DFT results

AgLiO₄W in I4̄, #82 by DFT-PBEsol -> mean electron effective mass 0.69 m_e
PdS₄Se₂Ta₂ in C2/m, #12 by r2SCAN+rVV10 -> bulk modulus 44 GPa
Ge₃SiTaZr in Pmm2, #25, (2+2) SL by DFT-PBEsol -> density of states within about 0.4 eV of the Fermi level 0.529 states/eV per atom
BaCu₂Rh in R3m, #160 by DFT-r2SCAN -> permittivity at 633 nm (ε1) 2.3, permittivity at 633 nm (ε2) 18
Ag₂Ga₂Sn in P4/mbm, #127 by DFT-r2SCAN -> colour CIELAB (L*) 94, colour CIELAB (a*) 1, colour CIELAB (b*) 1, colour CIELAB (C*) 2
VRuRh6 in P4/mmm by DFT-r2SCAN -> electrons per atom (filled shells, V 3d) 3.7, band centre from the Fermi level (filled shells, V 3d) -2.34 eV, electrons per atom (filled shells, Ru 4d) 7.1, band centre from the Fermi level (filled shells, Ru 4d) -3.28 eV, electrons per atom (filled shells, Rh 4d) 8.2, band centre from the Fermi level (filled shells, Rh 4d) -3.23 eV
BaCsSb in P6₃/mmc, #194 by DFT-HSE06 -> calculated least direct gap 1.21 eV, calculated band gap with spin-orbit coupling 0.95 eV, calculated least direct gap with spin-orbit coupling 1.15 eV
BiCe₆S₁₂ in R3̄, #148 by r2SCAN+rVV10 -> formation energy -2.0 eV/atom